Calculated properties

crystal; space group; case; method; r2SCAN BTE lattice thermal conductivity along c at room temperature [W/m·K]
trigonal As1 Ge2 Si4; No. 164; temperature: 300; r²SCAN+D4; 3.57
orthorhombic HfSnTe₃ (hafnium tin telluride); No. 70; temperature: 300; r2SCAN; 1.10
hexagonal La4 O13 Pb1 Si3; No. 173; temperature: 300; r2SCAN; 1.29
orthorhombic As2 Ba2 Ge1 P2; No. 24; temperature: 300; r2SCAN; 1.05